crystal, space group, theory, result
Al2CuPtTi2, "P-6m2, No. 187", HSE06, lowest ω_opt(Γ) (< 0 if imaginary) 76.62 cm-1
IrTiGe, "Pnma, No. 62", r2SCAN, formation energy -0.78 eV/atom
I4/mmm MoSi2(001) on Cmcm CaPtO3(011), -, r2SCAN+rVV10, minimum interfacial distance 1.61 Å; interfacial dipole shift -1.52 eV
C12H12BrNO5, "P21, No. 4", r2SCAN+rVV10, ΔE(VB1–VB2) 0.00 eV